First-principles data

Formula	Symmetry	Functional	Result
P42/nmc HfO2(001) on I4mm BaSrTi2O6(110) [perovskite (100)]	-	r²SCAN+rVV10	ideal work of separation (W_sep) 1.54 J m-2; minimum atom–atom distance between film and substrate 1.93 angstrom; interface dipole 0.82 eV
TaNi9Si2	P4/mmm, #123	r²SCAN	K0 239 GPa